Computed values

With rev-vdW-DF2, we obtain for VMo3Se7Te (P3m1) (remark: another spin order may be lower) a magnetic moment per formula unit of 0.84 μB.
Calculations on AuHoSb (F-43m) with DFT (r2SCAN) (remark: 4f moments left out) yield a net moment per formula unit of 0.00 μB.
With hybrid DFT (HSE06), we obtain for Pd6AsS (P21/m) a magnetic moment of 0.00 μB per formula unit.
Calculations on D019 InNi3 with DFT (r2SCAN) yield a total spin moment per formula unit of 0.00 μB.